hexagonal diamond silicon (P63/mmc, hexagonal) | Tersoff (force field) | unit cell volume: 80.14 Å³ | number of atoms in the cell: 4
B3CY2 (Imm2, orthorhombic) | PET-OMAD-S (machine-learned potential) | cell volume: 133.3 Å³ | number of atoms in the cell: 12
wurtzite gallium nitride | r2SCAN+D4 | unit cell volume: 45.03 Å³ | number of formula units Z: 2
KBa2O6Br (Fm-3m) | PBEsol+D3(BJ) | volume of the unit cell (Z = 4): 582.5 Å³ | volume per atom: 14.56 Å³
Hf3N4Zr (R-3m, rhombohedral) | SevenNet-l3i5 (machine-learned potential) | unit-cell volume (hexagonal axes): 283.9 Å³ | number of formula units Z: 3 | volume per atom: 11.83 Å³
titanium aluminide (P63/mmc, hexagonal) | EAM (force field) | volume of the unit cell: 69.84 Å³ | number of atoms in the cell: 4
CrNiRuGa (F-43m) | DFT (r2SCAN) | conventional cell volume (16 atoms): 203.0 Å³
Mg3O8Zn5 (Pm, monoclinic) | MACE-MPA-0 (machine-learned potential) | cell volume: 205.9 Å³ | number of formula units Z: 1
Al2In4P3Sb3 (R3, rhombohedral) | PET-OMAD-S (machine-learned potential) | conventional cell volume (hexagonal axes): 997.6 Å³ | number of formula units Z: 3 | volume per atom: 27.71 Å³
Ag6GaZn (P4/mmm, tetragonal) | DFT (LDA) | cell volume: 125.8 Å³ | number of atoms in the cell: 8 | volume per atom: 15.72 Å³
Ru5Sc6 (Immm, orthorhombic) | DFT (r2SCAN) | cell volume V: 389.2 Å³ | number of atoms in the cell: 22
Zr4AsTe5 (R-3m) | DFT (r2SCAN) | cell volume (hexagonal axes, 30 atoms): 850.2 Å³ | volume per atom: 28.34 Å³
Pb3HfSn2S9 (Cmmm) | DFT-PBEsol | volume of the conventional unit cell: 743.7 Å³ | number of atoms in the cell: 30
CaAl2Si2O8 (P-3) | r2SCAN+rVV10 | unit cell volume (13 atoms): 165.1 Å³
Ca6GeO2Si (Imm2, orthorhombic) | SevenNet-0 (machine-learned potential) | volume of the conventional unit cell: 425.6 Å³ | number of formula units Z: 2
Y5SnSe5 (C2/m) | DFT (r2SCAN) | volume of the conventional unit cell: 602.6 Å³ | number of formula units Z: 2
BaMn3O4 (I-42m, tetragonal) | r2SCAN+U | unit cell volume: 238.4 Å³ | number of formula units Z: 2
BeCuS2 (P-4m2, tetragonal) | DFT (LDA) | cell volume V: 59.71 Å³ | number of atoms in the cell: 4
Nb4Pd (Fmmm, orthorhombic) | DFT-PBEsol | volume of the unit cell: 336.8 Å³ | number of formula units Z: 4
Tl24SrHg7Br40 (I-4m2) | HSEsol | unit cell volume (144 atoms): 4602 Å³
sodium hydride (P63/mmc, hexagonal) | rev-vdW-DF2 | unit cell volume: 65.84 Å³ | number of atoms in the cell: 4
tungsten ditelluride (R3m, rhombohedral) | rVV10 | conventional cell volume (hexagonal axes): 240.8 Å³ | number of atoms in the cell: 9 | volume per atom: 26.76 Å³
CdGeMn (P4/nmm, tetragonal) | DFT-PBEsol | unit-cell volume: 96.93 Å³ | number of atoms in the cell: 6
CdHg3Te6Zn2 (Cm, monoclinic) | SevenNet-l3i5 (machine-learned potential) | volume of the conventional unit cell: 823.9 Å³ | number of atoms in the cell: 24